Within hybrid DFT (HSE06), Cs3RbAu2As2 in Pm is found to have a computed minimum direct energy gap of 1.47 eV, a computed band gap including spin-orbit coupling of 1.30 eV and a computed lowest direct energy gap with spin–orbit effects of 1.41 eV.
Within r2SCAN+rVV10, monoclinic Ba2 Cd2 Sb4 Th1 in C2/m, No. 12 is found to have an effective mass mn* for electrons 4° away from the c axis of 0.18 m_e, an electron effective mass along the b axis of 0.20 m_e and a conduction-band effective mass 4° off the bc-plane normal of 1.2 m_e.
Within DFT (r2SCAN), tetragonal Ni1 Ru1 Sn4 in I4/mcm, No. 140 is found to have a volume-specific absorption cross-section σ_abs/V of a small sphere in H₂O (400–700 nm) of 11 μm²/μm³ and a volume-specific absorption cross-section σ_abs/V of a small sphere in H₂O (700–1350 nm) of 5.7 μm²/μm³.
Within r2SCAN+rVV10, monoclinic C₈H₁₆N₂O₂ in P2₁/c, No. 14 is found to have a dE_g/dP of 23.8 meV/GPa, a computed volumetric deformation potential of the energy gap of -0.28 eV, a computed direct band gap deformation potential ∂Eg,dir/∂ln V of -0.25 eV and a bulk modulus under hydrostatic loading of 11.9 GPa.